Computed values

La2O3(0001) (P-3m1)/Cu2MgSiSe4(010) (Pmn21) by r2SCAN+rVV10 with HSE06 band edges → valence band offset (film relative to the substrate) -2.00 eV, conduction band offset (film relative to the substrate) 1.16 eV
HfO2(001) (P42/nmc)/RbLaSe2(11-20) (R-3m) by r2SCAN+rVV10 with HSE06 band edges → valence band offset (film relative to the substrate) -3.22 eV, conduction band offset (film relative to the substrate) 0.21 eV
P63/mmc MoSe2(0001) on F-43m GaAs(110) by r2SCAN+rVV10 with HSE06 band edges → valence band offset (film relative to the substrate) -0.0728 eV, conduction band offset (film relative to the substrate) 0.0227 eV
PbS(100) (Fm-3m)/PbSe(100) (Fm-3m) by r2SCAN+rVV10 with HSE06 band edges → valence band offset (film relative to the substrate) -0.0253 eV, conduction band offset (film relative to the substrate) 0.107 eV
R-3 ZnTiO3(10-14) on Ia-3 Y2O3(110) by r2SCAN+rVV10 with HSE06 band edges → valence band offset (film relative to the substrate) -0.49 eV, conduction band offset (film relative to the substrate) -1.41 eV
MoS2(0001) (R3m)/SiC(111)B (F-43m) by r2SCAN+rVV10 with HSE06 band edges → valence band offset (film relative to the substrate) 0.08 eV, conduction band offset (film relative to the substrate) -0.74 eV
InNbO4(110) (P2/c)/BN(110) (F-43m) by r2SCAN+rVV10 with HSE06 band edges → valence band offset (film relative to the substrate) -1.76 eV, conduction band offset (film relative to the substrate) -2.69 eV
Pnnm RuAs2(101) on C2/c Li3TaO4(001) by r2SCAN+rVV10 with HSE06 band edges → valence band offset (film relative to the substrate) 3.37 eV, conduction band offset (film relative to the substrate) -1.79 eV
As2Se3(010) (P21/c)/TaRuSb(110) (F-43m) by r2SCAN+rVV10 with HSE06 band edges → valence band offset (film relative to the substrate) -0.66 eV, conduction band offset (film relative to the substrate) 0.06 eV
TiO2(101) (I41/amd)/Y3TaO7(100) (C2221) by r2SCAN+rVV10 with HSE06 band edges → valence band offset (film relative to the substrate) -0.635 eV, conduction band offset (film relative to the substrate) -2.11 eV
InTaO4(110) (P2/c)/Gd2O3(110) (Ia-3) by r2SCAN+rVV10 with HSE06 band edges (remark: 4f levels left out) → valence band offset (film relative to the substrate) -0.445 eV, conduction band offset (film relative to the substrate) -0.478 eV
Ta2O5(110) (C2/c)/KBr(100) (Fm-3m) by r2SCAN+rVV10 with HSE06 band edges → valence band offset (film relative to the substrate) -0.0383 eV, conduction band offset (film relative to the substrate) -0.868 eV